DFT results

* orthorhombic La$_2$Pt$_4$In$_3$ (Cmce): r2SCAN meta-GGA total magnetic moment 0.00 μB/formula unit
* perovskite GdTiO$_3$: HSE06 hybrid DFT total magnetic moment 6.0 μB/formula unit